Calculated properties

Within r²SCAN, Mo$_3$Si$_4$C$_7$ (space group R3m) is found to have a volume of the conventional unit cell (hexagonal axes) of 477.5 Å³ and a number of atoms in the cell of 42.

Cd$_2$Hg$_3$Se$_5$ (space group R3m) was studied in HISS, where its volume of the conventional unit cell (hexagonal axes, 30 atoms) equals 860.1 Å³ and its volume per atom equals 28.67 Å³.

Within PW91, LiSr3SbO6 (space group R-3c) is found to have a volume of the conventional unit cell (hexagonal axes, 66 atoms) of 961.3 Å³.

Within GGA-PBEsol, TaGe2 (space group P6222) is found to have a volume of the conventional unit cell of 142.6 Å³, a number of formula units Z of 3 and a volume per atom of 15.85 Å³.